DFT results

GdAgS2 [#92] by r2SCAN => B0 53 GPa
Y4Ni3Ge [Pmm2] by r2SCAN => B0 80 GPa
Ca2SnS4 [#55] by r2SCAN+rVV10 => B0 63 GPa
cubic BN by optB88-vdW => B0 372 GPa [experimental value: bulk modulus = 387 GPa (cubic)]
Li5Ni5Sn2O12 [#5] by r2SCAN+U => B0 142 GPa
HfPd5In4 [#123] by PBEsol => B0 135 GPa
ScTi3 [#63] by r2SCAN => B0 97 GPa
Ta4WIr5 [P4/mmm] by r2SCAN => B0 308 GPa
NbRu5NiAl5 [I-4m2] by PBEsol => B0 218 GPa
YbNiIn4 [#63] by r2SCAN => B0 67 GPa
NaLi5S3 [Imm2] by r2SCAN+rVV10 => B0 40 GPa
Pd6ZnIn5 [#71] by r2SCAN => B0 135 GPa
Sc2VRh5B2 [#127] by r2SCAN => B0 212 GPa
Hf2TiNi4Ge4 [#71] by r2SCAN => B0 171 GPa
Fe6TlGe [#123] by PET-OMat-S (machine-learned potential) => B0 120 GPa
Y5Pt2In4 [#55] by r2SCAN => B0 76 GPa